First-principles data

Cs3TaSe4 [I-42m, no. 121], 1.5 GPa | HSE06 | relative volume variation: -9.073 %
CuN3 [I41/amd, no. 141], 8 GPa | r2SCAN+rVV10 | relative volume variation: -13.16 %